{"compound": "Sn₃Pt₁₂Zr", "space_group": "P4/mmm", "method": "r²SCAN", "formation energy [eV per atom]": -0.6}
{"compound": "CuNi₃MnGd", "space_group": "R3m", "method": "r²SCAN", "density [g/cm³]": 8.94, "energy above competing phases [meV/atom]": 39, "cohesive energy [eV/atom]": 4.44, "states at Fermi level [per eV per atom]": 0.44}
{"compound": "NaLi2VS4", "space_group": "I-42m", "method": "r²SCAN", "field gradient Vzz (S) [×10²¹ V/m²]": 2.36, "field gradient's asymmetry (S)": 0.16, "quadrupole coupling size (S) [MHz]": 3.96, "highest NQR line (S) [MHz]": 1.99}
{"compound": "RhOF", "space_group": "Pmmn", "system": "temperature: 300 K", "method": "r²SCAN+rVV10", "lattice thermal conductivity within one 100 nm grain (a) [W/(m K)]": 70, "lattice thermal conductivity within one 100 nm grain (b) [W/(m K)]": 26, "lattice thermal conductivity within one 100 nm grain (c) [W/(m K)]": 3.5}
{"compound": "trigonal ZrTe₂(0001) deposited on fcc Cu(110), lattice match 2", "method": "r²SCAN+rVV10", "work of separation [J/m²]": 1.23, "shortest distance across [Å]": 2.49, "contact potential [eV]": 0.533}
{"compound": "La₂O₆Se", "space_group": "C2/c", "method": "r²SCAN", "elastic constant (C11) [GPa]": 148, "elastic constant (C12) [GPa]": 94.9, "elastic constant (C13) [GPa]": 81.1, "elastic constant (C22) [GPa]": 156, "elastic constant (C23) [GPa]": 82.7, "elastic constant (C33) [GPa]": 164}
{"compound": "Y₂Si", "space_group": "Cmcm", "method": "r²SCAN", "formation energy [eV per atom]": -0.6}
{"compound": "In3SCl7", "space_group": "P3m1", "method": "r²SCAN+rVV10", "band centre from the valence band top (filled shells, Cl 3p) [eV]": -1.86}
{"compound": "high-temperature barium metasilicate", "method": "r²SCAN", "largest Pockels coefficient [pm/V]": 1.35, "largest n3r [pm/V]": 6.44, "largest n3r over the permittivity along the field [pm/V]": 0.40}
{"compound": "NiScF6", "space_group": "R-3", "method": "r²SCAN+U", "mean Bader basin volume (Ni) [Å³]": 7.0, "mean Bader basin volume (Sc) [Å³]": 8.2, "mean Bader basin volume (F) [Å³]": 14.7}
{"compound": "Nb₃Ti₂Hf(130) slab", "space_group": "Cmmm", "method": "GGA-PBEsol", "surface energy [J/m²]": 2.1}
{"compound": "Hf₂Gd₂O₅S₂", "space_group": "I4/mmm", "system": "temperature: 600 K", "method": "r²SCAN", "frequency below which heat is carried (50%) [cm-1]": 58, "frequency below which heat is carried (90%) [cm-1]": 235}
{"compound": "RhRuCoV", "space_group": "Pmmm", "method": "r²SCAN", "reflectance (450 nm) [%]": 70, "reflectance (550 nm) [%]": 71, "reflectance (633 nm) [%]": 71, "reflectance (650 nm) [%]": 71}
{"compound": "Zn₃CuPd₄La₂", "space_group": "P4̄m2", "method": "r²SCAN", "mean Bader charge (La) [e]": 1.60, "mean Bader charge (Pd) [e]": -0.84, "mean Bader charge (Cu) [e]": -0.11, "mean Bader charge (Zn) [e]": 0.09}
{"compound": "WZnN₂", "space_group": "P6₃mc", "method": "HSE06 + SOC", "hole mass in the heaviest direction [m_e]": 0.51, "hole density of states mass [m_e]": 0.48, "effective density of valence states at 300 K [per cm³]": 8.5e+18}
{"compound": "CuNi₂Sc₃", "space_group": "P3̄m1", "system": "-1.6% isotropic strain within the (0001) plane", "method": "PET-OMAD-S (machine-learned potential)", "volume [Å³ per atom]": 15}